Simulation summary

PBEsol gives Be (space group P63/mmc, #194) (under 2.5 GPa pressure) (remark: doubtful) a resistivity from phonons at 300 K (in the basal plane) of 2.953 μΩ cm. Experiment gives Be (P63/mmc) at ambient pressure a resistivity of 3.38 μΩ cm (single crystal, in the basal plane, 300 K, total resistivity, 99.9+% pure). r2SCAN predicts that HfN3Ti2 (space group P-3m1, #164) has a resistivity from phonons at 300 K (in the basal plane) of 24.14 μΩ cm, a resistivity from phonons at 300 K (along c) of 23.45 μΩ cm, an electron-phonon coupling constant λ of 0.790 and an electrons' mean free path at 300 K of 3.635 nm.